Simulation summary

r2SCAN+rVV10 gives amorphous Pb-Nb-Zr-Bi-O (cation ratio Pb:Nb:Zr:Bi = 45:27:20:8) (remark: a learned potential made the glass; the cells have voids) a density of 6.62 g/cm³.

As measured, FeVO4 (phase not stated) has a density of 3.65 g/cm³ (crystalline phase). r2SCAN+U gives FeVO$_4$ (space group P$\bar{1}$) a density of 4.73 g/cm³ and an energy above competing phases of 31 meV/atom.

r2SCAN+rVV10 gives AlSiNSeF2 (space group C2) a density of 3.46 g/cm³, an energy above competing phases of 99 meV/atom and a cohesive energy of 5.20 eV/atom.

r2SCAN gives Zn$_2$NCl (space group Pna2$_1$) a density of 4.44 g/cm³, an energy above competing phases of -109 meV/atom and a cohesive energy of 2.90 eV/atom.